Calculated properties

According to r2SCAN, La5Ru2Ag (I4/mcm) has a principal component of the electric field gradient at the ruthenium site of -3.28 ×10²¹ V/m², an asymmetry parameter η of the Ru EFG tensor of 0.40, a magnitude of the Ru quadrupole coupling constant of 36.5 MHz, a highest nuclear quadrupole resonance frequency of ruthenium of 10.6 MHz, a principal component of the electric field gradient at the silver site of -4.79 ×10²¹ V/m² and an asymmetry parameter η of the Ag EFG tensor of 0.00.

According to r2SCAN+U+rVV10, K2WBr6 (#87) has a mn* parallel to the (001) plane of 0.88 m₀.

According to PET-OMAD-S (machine-learned potential), Sc8Pt4Cu2ZnCd (P2/m) has a volume of 17.4 Å3/atom.

At the r2SCAN with HSE06 band edges level, crystalline Ti3ZrN4 on amorphous Al2O3 (remark: a learned potential made the glass; doubtful) shows a ΦBp of 5.038 eV.

According to r2SCAN, the (10-11) face of corundum-type gallia has a surface energy of 1.62 J/m^2.

At the r2SCAN level, Ba2MgZn3In4 (P-4m2) shows a R at λ = 450 nm of 57 %, a R at λ = 550 nm of 53 %, a R at λ = 633 nm of 56 % and a R at λ = 650 nm of 55 %.

According to r2SCAN, ScCoNi2C (#123) has a magnitude of the Co quadrupole coupling constant of 17.6 MHz, a highest nuclear quadrupole resonance frequency of cobalt of 3.76 MHz, a principal component of the electric field gradient at the nickel site of 2.63 ×10²¹ V/m², an asymmetry parameter η of the Ni EFG tensor of 0.09, a magnitude of the Ni quadrupole coupling constant of 10.3 MHz and a highest nuclear quadrupole resonance frequency of nickel of 5.17 MHz.

According to HSE06, AuBiOSe (#67) has a computed direct band gap of 0.905 eV.

At the r2SCAN level, YAu8In2 (#12) shows an unscreened free-electron (Drude) plasma energy of 4.90 eV, a smallest eigenvalue of the unscreened plasma frequency tensor of 4.36 eV, a lowest volume plasmon energy Ep of 10.96 eV, a plasmonic figure of merit −ε′/ε″ at 633 nm of 1.0, an opaque-surface solar absorptance α_sol of 26 % and a luminous transmittance of a 10 nm thick film of 25 %.

According to HSE06, the (1 0 0) face of Ag2ZnSiO4 (#82) (7.4 Å slab) has an E_vac − E_VBM of 7.32 eV.

At the rVV10 level, InSb3S6 (#11) shows a lowest optical phonon frequency at Γ (imaginary shown as negative) of 23.26 1/cm.

At the r2SCAN level, Pd2AuIn2 (#36) shows a real permittivity ε′ at 633 nm of -7.6 and an imaginary part of the relative permittivity at 633 nm of 14.